| formula | space group | method | remark | result |
|---|---|---|---|---|
| ErSb2O4Cl | P4/mmm | TASK | another spin order may be lower | total magnetic moment per formula unit 3.00 Bohr magnetons |
| LiCuS | Cmme | r2SCAN+D4 | - | total spin moment per formula unit 0.00 μB |
| NaCuSe | P4/nmm, tetragonal | HSE06 | - | magnetic moment per formula unit 0.00 μB |
| Rb3Ce2PuSe6 | C2/m | r2SCAN+rVV10 | - | magnetic moment per formula unit 7.00 μB |
| V2MnB2 | P4/mbm | r2SCAN | - | total magnetic moment 0.00 μB per formula unit |
| LaCuO3 | R-3c, rhombohedral | r2SCAN | - | total magnetic moment 0.00 μB/formula unit |
| Ba32Y15AgO48F16 | Cm, monoclinic | r2SCAN | - | magnetic moment 0.00 μB/formula unit |
| LaRuMnSi2 | F222, orthorhombic | HSE06 | another spin order may be lower | magnetic moment 3.46 μB per formula unit |
| 1T-PdSe2 | - | r2SCAN+rVV10 | - | net moment 0.00 μB/formula unit |
| Cu2Se3 | Fdd2 | HSE06 | - | magnetic moment 0.00 μB/formula unit |
| LiSc5Zr3N9 | Imm2 | r2SCAN | - | total magnetic moment per formula unit 0.00 μB |
| SrCaGe | Pnma | HSE06 | - | total magnetic moment 0.00 μB/formula unit |